Calculated properties

formula & space group & method & remark & result \\
\hline
Ta2Nb2C3 & C2/m & r²SCAN & - & unit-cell volume (14 atoms) 174.4 Å³; volume per atom 12.46 Å³ \\
LiMg2GaTe4 & I-4 & r2SCAN+rVV10 & - & unit-cell volume (Z = 2) 501.0 Å³; volume per atom 31.31 Å³ \\
ScMn2SbO6 & Fm-3m & MACE-MPA-0 (machine-learned potential) & not the ground state & unit-cell volume 518.8 Å³; number of formula units Z 4 \\
Bi7SbO4S8 & I4mm & rev-vdW-DF2 & - & unit-cell volume (Z = 2) 870.9 Å³ \\
TiZrC & R-3m & HSE & - & unit-cell volume (hexagonal axes, 18 atoms) 270.5 Å³ \\
MgCd$_{3}$Zn$_{3}$Te$_{7}$ & R3m, #160 & PET-OMat-S (machine-learned potential) & - & unit-cell volume (hexagonal axes, Z = 3) 1391 Å³; volume per atom 33.12 Å³ \\
SrEu2F6 & Immm & r²SCAN & - & unit-cell volume 293.0 Å³; number of atoms in the cell 18 \\
L12 MgAg$_{3}$ & - & EAM (force field) & - & unit-cell volume 72.69 Å³; number of formula units Z 1; volume per atom 18.17 Å³ \\